Simulation summary

Task: estimate the HSE06 hybrid DFT result for monoclinic InAsSe (Pm).
Answer: computed smallest direct band-gap energy E$_g$,dir 1.51 eV

Q: What does r2SCAN meta-GGA give for Nb5Se2S2 (P42/n)?
A: The B$_0$ is 131 GPa.